Simulation summary

Ti3Ni2Ga in P4/mmm by DFT-PBEsol => unit cell volume (6 atoms) 82.93 Å³
orthorhombic O$_5$RuW in Pmma by DFT-r2SCAN => unit cell volume (Z = 2) 181.3 Å³